Q: What does r2SCAN give for the Ba-Pd-Cu compound BaPdCu2 (No. 160)?
A: The width of the hyperbolic region is 0.00 eV and the mean imaginary part of the interband dielectric function from 800 to 2500 nm is 18.

Task: estimate the r2SCAN result for Pd8GeBi2 (Immm).
Answer: width of the hyperbolic region 0.00 eV and mean imaginary part of the interband dielectric function from 800 to 2500 nm 36